First-principles data

compound & space group & system & theory & result \\
\hline
In4 Mg1 N5 & I$\bar{4}$, no. 82 & wavelength: 633, thickness: 10 & r2SCAN+rVV10 & reflectance difference between polarizations at 633 nm 0 points \\
Al1 S4 Zr2 & Fd$\bar{3}$m, no. 227 & - & r2SCAN & reflectance difference between polarizations at 633 nm 0 points; imaginary part of the interband dielectric function averaged over 800–2500 nm 13.8; average C$_{abs}$/V of a small sphere in water (λ = 700–1350 nm) 25.6 μm² per μm³; average C$_{abs}$/V of a small sphere in water (λ = 400–700 nm) 14.6 μm² per μm³ \\
Br1 Ga1 Hf3 In1 N3 Se1 & P$\bar{3}$, no. 147 & wavelength: 633, thickness: 10 & r2SCAN+rVV10 & reflectance difference between polarizations at 633 nm 42 points \\